DFT results

Co3NiSi8 [Cmmm, orthorhombic] | GFN1-xTB (tight binding) | unit cell volume (24 atoms): 333.4 Å³
Gd2Au2Cu4As5 [I4/mmm, tetragonal] | PBE+U | unit cell volume (Z = 2): 487.0 Å³
Hf5BN4 [I4/m, tetragonal] | BLYP | unit cell volume (20 atoms): 252.1 Å³
thortveitite-type Ca2As2O7 [C2/m] | DFT (PBEsol) | unit cell volume (Z = 2): 315.3 Å³ | volume per atom: 14.33 Å³
K2Y2S3O [Pm, monoclinic] | r2SCAN meta-GGA | unit cell volume (Z = 1): 191.7 Å³
alpha-Ti [P63/mmc, hexagonal] | DFT (PBE) | unit cell volume: 34.71 Å³ | number of atoms in the cell: 2
CoNiB2 [Amm2, orthorhombic] | r2SCAN meta-GGA | unit cell volume: 62.40 Å³ | number of formula units Z: 2
YAuTe2 [Pmn21, orthorhombic] | r2SCAN+rVV10 | unit cell volume (8 atoms): 235.1 Å³ | volume per atom: 29.39 Å³
Cd3SSe2 [I4/mmm, tetragonal] | DFT (PBEsol) | unit cell volume: 258.8 Å³ | number of atoms in the cell: 12
Ba2NiSe [Cmcm] | r2SCAN meta-GGA | unit cell volume (16 atoms): 554.7 Å³ | volume per atom: 34.67 Å³
WRh3 [I4/mmm] | DFT (PBEsol) | unit cell volume: 222.6 Å³ | number of atoms in the cell: 16 | volume per atom: 13.91 Å³
Ti4Fe [I4/m, tetragonal] | r2SCAN meta-GGA | unit cell volume: 153.3 Å³ | number of atoms in the cell: 10 | volume per atom: 15.33 Å³